cubic thallium monobromide [Pm-3m] by TPSS -> unit cell volume 63.71 Å³, number of formula units Z 1, volume per atom 31.86 Å³